DFT results

PBEsol+DMFT predicts that Au2CrO2 (#164) has a long-time d-shell moment in the paramagnet (maximum over sites) of 2.857 μB and a largest instantaneous d-shell magnetic moment of 3.026 μB.
r2SCAN meta-GGA gives Fe12P7Y2 (#174) a formation energy of -0.56 eV/atom.